First-principles data

r²SCAN shifted to the HSE06 gap predicts that K2O7U2 [P2_1/c] has a refractive index at long wavelengths of 1.92, an electronic permittivity of 3.67, a refractive index at 589 nm of 1.97, a birefringence at long wavelengths of 0.072, a birefringence at 589 nm of 0.054 and a Abbe number of 23.